Calculated properties

compound; space group; method; result
Ba8P5I; I-4, no. 82; r²SCAN+rVV10; "electrons per atom (filled shells, Ba 5p) 6.0; band centre from the valence band top (filled shells, Ba 5p) -13.06 eV; electrons per atom (filled shells, P 3p) 5.0; band centre from the valence band top (filled shells, P 3p) -0.76 eV; electrons per atom (filled shells, I 5p) 5.7; band centre from the valence band top (filled shells, I 5p) -4.33 eV"
NiPS; P21/c; DFT-r2SCAN; "electrons per atom (filled shells, Ni 3d) 8.7; band centre from the Fermi level (filled shells, Ni 3d) -2.85 eV; electrons per atom (filled shells, P 3p) 3.3; band centre from the Fermi level (filled shells, P 3p) -4.66 eV; electrons per atom (filled shells, S 3p) 4.5; band centre from the Fermi level (filled shells, S 3p) -4.73 eV"
BaLaAgSi3; Fmmm, no. 69; DFT-r2SCAN; "electrons per atom (filled shells, Ag 4d) 9.8; band centre from the Fermi level (filled shells, Ag 4d) -5.67 eV; electrons per atom (filled shells, Si 3p) 3.2; band centre from the Fermi level (filled shells, Si 3p) -3.12 eV"
Mg4Pd5Bi; P4/mmm, no. 123; DFT-r2SCAN; "electrons per atom (filled shells, Pd 4d) 9.6; band centre from the Fermi level (filled shells, Pd 4d) -3.05 eV; electrons per atom (filled shells, Bi 6s) 1.9; band centre from the Fermi level (filled shells, Bi 6s) -10.77 eV; electrons per atom (filled shells, Bi 6p) 3.2; band centre from the Fermi level (filled shells, Bi 6p) -3.67 eV"